{"compound": "Ta2PdSe4S2", "space_group": "#12", "method": "r2SCAN+rVV10", "states at the Fermi level per eV per atom of its element (Pd 4d)": 0.061, "states at the Fermi level per eV per atom of its element (Ta 5d)": 0.44, "states at the Fermi level per eV per atom of its element (Se 4p)": 0.061, "states at the Fermi level per eV per atom of its element (S 3p)": 0.045}
{"compound": "Mg2Ge3O8 (111)", "space_group": "#12", "system": "top layer O, then GeO, from the bulk band edges", "method": "r2SCAN", "surface electron affinity [eV]": 3.83}
{"compound": "AgRh3Ni4Pt", "space_group": "Cm", "method": "r2SCAN", "density of states within about 0.4 eV of the Fermi level [states/eV per atom]": 1.013, "spin polarisation near the Fermi level [%]": -49.47, "largest spin moment on one atom [μB]": 1.020, "energy of mixing from AgRh3Pt5 and AgRh3Ni5 in the Fmm2 structure [meV/atom]": -19.03}
{"compound": "ordered Sr0.5Ca0.5F2", "space_group": "#141", "method": "r2SCAN", "elastic constant (C11) [GPa]": 147, "elastic constant (C12) [GPa]": 50.2, "elastic constant (C13) [GPa]": 48.2, "elastic constant (C33) [GPa]": 144, "elastic constant (C44) [GPa]": 33.2, "elastic constant (C66) [GPa]": 31.3}